Rh4NiAg5 (space group P3m1) by PET-OMat-S (machine-learned potential) → unit-cell volume (10 atoms) 155.5 Å³
rutile GeO2 (space group P42/mnm) by LDA → unit-cell volume 55.20 Å³, number of formula units Z 2, volume per atom 9.200 Å³
AlInNb$_{6}$ (space group Pm-3) by TPSS → unit-cell volume 143.5 Å³, number of atoms in the cell 8, volume per atom 17.94 Å³
Br$_{3}$InMg (space group Pnma) by HSE06 → unit-cell volume 610.8 Å³, number of formula units Z 4
Al$_{3}$As$_{4}$Ga$_{5}$N$_{3}$Sb (space group P3m1) by SevenNet-0 (machine-learned potential) → unit-cell volume 309.9 Å³, number of formula units Z 1
LuSbTi (space group I4/mmm) by r2SCAN → unit-cell volume (12 atoms) 271.6 Å³, volume per atom 22.63 Å³
MoO$_{9}$SW (space group P2/m) by PBEsol → unit-cell volume (Z = 1) 155.7 Å³
GaInSe$_{4}$Zn (space group I-4) by PBEsol → unit-cell volume (14 atoms) 348.8 Å³
C$_{5}$Pb$_{2}$Si$_{3}$ (space group C2) by PBE → unit-cell volume (20 atoms) 264.3 Å³
CdMg$_{7}$O$_{8}$ (space group Cmmm) by r2SCAN → unit-cell volume 314.9 Å³, number of formula units Z 2
cesium silicofluoride (space group Fm-3m) by PET-OMAD-S (machine-learned potential) → unit-cell volume 691.5 Å³, number of formula units Z 4, volume per atom 19.21 Å³
GeIr (space group Pnma) by vdW-DF3-opt2 → unit-cell volume 126.2 Å³, number of formula units Z 4, volume per atom 15.78 Å³